r²SCAN gives Ag2ZrSe3 in C2/m a unit cell volume of 578.4 Å³ and a number of formula units Z of 4. MACE-MPA-0 (machine-learned potential) predicts that MnCuCd2 in P4/mmm has a unit cell volume of 68.75 Å³ and a number of formula units Z of 1. r²SCAN+U+rVV10 gives Fe2O2(OH)2·H2O in P21, #4 a unit cell volume (Z = 2) of 168.3 Å³. PET-OMAD-S (machine-learned potential) gives Na3LiH8N4 in C2, #5 a unit cell volume of 336.3 Å³ and a number of atoms in the cell of 32. AM05 predicts that cubic cesium germanium iodide has a unit cell volume (5 atoms) of 209.1 Å³ and a volume per atom of 41.83 Å³. r²SCAN predicts that ZrGe2 (zirconium digermanide) in Cmcm, #63 has a unit cell volume (Z = 4) of 219.5 Å³ and a volume per atom of 18.29 Å³. r²SCAN predicts that ZrIr4Sn6 in I-42m, #121 has a unit cell volume of 464.2 Å³ and a number of formula units Z of 2. r²SCAN predicts that Ba6WO6(O2)3 in R-3, #148 has a unit cell volume (hexagonal axes, 57 atoms) of 1035 Å³.